Heusler ScPd2In in Fm-3m, wavelength: 633, thickness: 10
functional: DFT-PBEsol
C*$_{ab}$: 1
solar-weighted absorptance of a planar surface: 41 %
luminous transmittance T$_{lum}$ at a film thickness of 10 nm: 47 %
width of the spectral range with hyperbolic behavior: 0.00 eV